Calculations on positive charge carriers (holes) in cubic BaGe$_2$S$_5$ (No. 227) with HSE06 with spin–orbit coupling yield a highest power factor over relaxation time (300 K) of 16 ×10¹⁰ W/(m K² s), a highest power factor over relaxation time (600 K) of 28 ×10¹⁰ W/(m K² s) and a highest power factor over relaxation time (900 K) of 36 ×10¹⁰ W/(m K² s). With HSE06 with spin–orbit coupling, we obtain for free carriers (electrons) in monoclinic SrP$_2$ (No. 14) a highest power factor over relaxation time (600 K) of 16 ×10¹⁰ W/(m K² s) and a highest power factor over relaxation time (900 K) of 27 ×10¹⁰ W/(m K² s). With r2SCAN with spin–orbit coupling, we obtain for electrons in SrBiCuSe3 (P21/m) (remark: The undoped crystal's own electrons and holes change the coefficient by 10 μV/K or more up to 10¹⁹ per cm³ at 600 K and up to 10²⁰ at 900 K, and the second set's often at heavier doping and lower temperature too. Those values hang on the gap, and on giving electrons and holes the same relaxation time. r2SCAN usually makes a gap too narrow. HSE06 gives these bands a gap of 0.93 eV) a highest power factor over relaxation time (300 K) of 6.5 ×10¹⁰ W/(m K² s), a highest power factor over relaxation time (600 K) of 11 ×10¹⁰ W/(m K² s) and a highest power factor over relaxation time (900 K) of 14 ×10¹⁰ W/(m K² s). Calculations on positive charge carriers (holes) in monoclinic magnesium dimolybdate (MgMo$_2$O$_7$) (No. 14) with r2SCAN with spin–orbit coupling (remark: The holes are so heavy that they may hop rather than move in bands, which the calculation assumes) yield a highest power factor over relaxation time (300 K) of 4.6 ×10¹⁰ W/(m K² s), a highest power factor over relaxation time (600 K) of 5.3 ×10¹⁰ W/(m K² s) and a highest power factor over relaxation time (900 K) of 5.5 ×10¹⁰ W/(m K² s).